{"compound": "tetragonal Ba1 H2 O1", "space_group": "P4/nmm", "method": "r²SCAN", "r²SCAN energy gap without spin-orbit interaction [eV]": 3.31}
{"compound": "monoclinic Cl2 Se2 Th1", "space_group": "C2/m", "method": "r²SCAN", "r²SCAN energy gap without spin-orbit interaction [eV]": 1.30}